First-principles data

* monoclinic Sr$_{2}$AlSi$_{2}$ (strontium aluminum silicide) [C2/m]: r2SCAN E$_{hull}$ 75 meV per atom, atomisation energy per atom 3.73 eV atom⁻¹, N(E$_{F}$) 0.39 per eV per atom, Sommerfeld constant without mass enhancement 4.60 mJ/(mol K²), density 3.27 g/cm^3